| Formula | Symmetry | Functional | Result |
|---|---|---|---|
| LaY2Mg3RhIr2 | No. 38 | r2SCAN | mean interband ε2 from 800 to 2500 nm 41 |
| MgMn2Se3 | No. 71 | r2SCAN | energy above hull 36 meV/atom; cohesive energy 3.71 eV/atom; density 5.09 g/cm³ |
| Ca3RhGa3 | No. 12 | r2SCAN | field gradient Vzz (Rh) -3.03 ×10²¹ V/m²; field gradient's asymmetry (Rh) 0.15 |
| MgPt7 | No. 225 | r2SCAN | mean Bader charge (Mg) 1.67 e; mean Bader charge (Pt) -0.24 e |